Calculations on SiGe (P-3m1) (-1.5% biaxial strain in the (0001) plane) with PBEsol yield a cell volume per atom of 21 A^3/atom.